{"formula": "A-type La2O3", "xc": "DFT (PBEsol)", "magnetic moment [μB/formula unit]": 0.00}